Simulation summary

According to MACE-MPA-0 (machine-learned potential), Mg₄Zn₂S₃Se₃ [P3m1] (on the lattice of Cd4Zn2S3Se3) (remark: without LO-TO splitting) has a top zone-centre optical mode of 322 cm⁻¹.
At the r2SCAN+rVV10 shifted to the HSE06 gap level, C₇H₆BFO₃ [P1̄] shows a refractive index in the long-wavelength limit of 1.78, an electronic contribution to the dielectric constant of 3.17, a n(589 nm) of 1.84, a birefringence Δn at long wavelengths of 0.485, a birefringence at 589 nm of 0.570 and an Abbe number of 16.
According to r2SCAN meta-GGA, orthorhombic Sr₂Si (at 600 K) has a lattice thermal conductivity along the a axis of 0.75 W/(m K), a κ_lat (b axis) of 0.87 W/(m K) and a lattice thermal conductivity along [001] of 0.82 W/(m K).
According to HSE06 hybrid DFT, B-type Sc₂O₃ has an electronic contribution to the dielectric constant of 4.24, a RI of 2.06, a birefringence of 0.044, a below-bandgap Fresnel reflectance of 0.120 and an electronic polarizability α_e of 6.87 Å³ per formula unit. In the lab, Sc2O3 (Ia-3) shows an electronic permittivity of 4 (square of refractive index). In the lab, Sc2O3 (phase not stated) shows a refractive index of 1.994 (at 589 nm, only one index listed).
At the r2SCAN+rVV10 level, BaInN [C2/m] shows a magnitude of the In quadrupole coupling constant of 156 MHz, a highest NQR transition frequency for In of 25.9 MHz, a V_zz(N) of -2.09 ×10²¹ V/m², a η of the EFG at N of 0.89, a magnitude of the N quadrupole coupling constant of 1.04 MHz and a highest NQR transition frequency for N of 1.01 MHz.
At the WC level, Sr₄CaZn [P4/mmm] (-1.2% biaxial strain in the (001) plane) shows a DOS within ~0.2 eV of E_F of 1.164 states/eV per atom.
At the r2SCAN meta-GGA level, V2PtC [R-3m] (remark: metallic, and in good metals electrons carry most of the heat) shows a bulk/shear modulus ratio of 2.01, a longitudinal speed of sound of 6.25 km/s, a shear-wave speed c_s of 3.41 km/s, a mean sound velocity v_m of 3.81 km/s, a characteristic Debye temperature Θ of 499 K and a κ_ph,min of 1.4 W/(m K).
According to r2SCAN meta-GGA, RbCO₂N₅ [Cc] has a m_e* of 17.00 m0.
According to GW (G0W0@r2SCAN), LiNbO3-type FeScO₃ [R3c] has a calculated minimum direct energy gap of 3.28 eV, a calculated band gap with SOC of 3.22 eV, a renormalisation factor Z at the valence-band maximum of 0.72 and a renormalisation factor Z at the conduction-band minimum of 0.63.
At the r2SCAN+rVV10 level, Ba2PtAs3 [Fmmm] shows a 5p orbital population per Ba atom (occupied states) of 6.0, a barium 5p band centre (filled states only, Fermi level at zero) of -13.46 eV, a 5d orbital population per Pt atom (occupied states) of 9.1, a platinum 5d band centre (filled states only, Fermi level at zero) of -3.19 eV, a 4s orbital population per As atom (occupied states) of 1.8 and an arsenic 4s band centre (filled states only, Fermi level at zero) of -10.87 eV.
According to optB88-vdW, KLiSn₄Cl₁₀ [I422] has an average volume per atom of 27 Å³/atom.
At the AM05 level, BaYLiTe3 [Cmcm] shows a hole eff. mass (directional harmonic avg.) of 0.357 m0.
At the r2SCAN+rVV10 level, TiNb6Se13 [Pm] shows a layer exfoliation energy of 6.8 meV Å⁻².
At the GGA-PBEsol level, KBaYWO₆ [F4̄3m] shows a calculated energy gap of 2.5 eV.
According to r2SCAN with HSE06 band edges, the a-HfO₂–crystalline Pt interface (remark: a learned potential made the glass; doubtful) has a p-type Schottky barrier height of 2.621 eV. When Pt on HfO2 is measured, the Schottky barrier for holes is 2.8 eV (film, valence band top relative to Pt Fermi level, XPS).
According to r2SCAN with spin–orbit coupling, holes in the valence band of orthorhombic perovskite YScO₃ has a maximum S²σ/τ at 300 K of 8.0 ×10¹⁰ W/(m K² s), a maximum S²σ/τ at 600 K of 22 ×10¹⁰ W/(m K² s) and a maximum S²σ/τ at 900 K of 30 ×10¹⁰ W/(m K² s).
According to r2SCAN+rVV10, Ba₂Pd₆BiSb [C2/m] has a V_zz(Ba) of 4.38 ×10²¹ V/m², a η of the EFG at Ba of 0.52, a magnitude of the Ba quadrupole coupling constant of 25.0 MHz, a highest NQR transition frequency for Ba of 13.0 MHz, a V_zz(Bi) of 27.4 ×10²¹ V/m² and a η of the EFG at Bi of 0.48.
At the r2SCAN+D3(BJ)-ATM level, Pd₂GeO₆ [C2/m] shows a calculated energy gap of 1.6 eV.
At the r2SCAN with HSE06 band edges level, substitutional S on the F site (S(F)) in SrYF₅ [C2/c] (site 4e at 0 0.88 0.25, in the growth that favours it most) (remark: further charges may be stable) shows a ΔE_f(q = +3) with the Fermi energy at the VBM of -6.32 eV, a ΔE_f(q = +2) with the Fermi energy at the VBM of -3.27 eV, a ΔE_f(q = +1) with the Fermi energy at the VBM of -0.68 eV, a ΔE_f(q = 0) with the Fermi energy at the VBM of 3.10 eV and a ΔE_f(q = -1) with the Fermi energy at the VBM of 7.55 eV.
According to r2SCAN meta-GGA, a N interstitial (Nᵢ) in amorphous Al₃NO₃ (mean over sites) (remark: the same calculation in HSE06 failed its lab check in oxides; a learned potential made the glass) has a (−/3−) level relative to the valence band maximum of 2.27 eV and a (0/3−) level relative to the valence band maximum of 2.05 eV.
At the r2SCAN meta-GGA level, Sc₄O₄SeS₂ [Pc] shows an average volume per atom of 15 Å³/atom.
According to r2SCAN meta-GGA, AgZnGa₅ [C2/c] has a hyperbolic bandwidth of 0.00 eV and an average interband ε₂ between 800 and 2500 nm of 109.
According to r2SCAN+U, Fe(SO₄)F(001) surface [C2/c] (terminated by half a layer of Fe over O) has a local moment on the iron atoms nearest the surface of 3.87 μ_B.
At the r2SCAN meta-GGA level, RbK₄CuSb₂ [R3̄m] shows a single-crystal elastic constant C13 of 4.97 GPa, a single-crystal elastic constant C33 of 44.04 GPa, a single-crystal elastic constant C44 of 1.15 GPa and a Voigt-Reuss-Hill Poisson ratio ν_VRH of 0.360.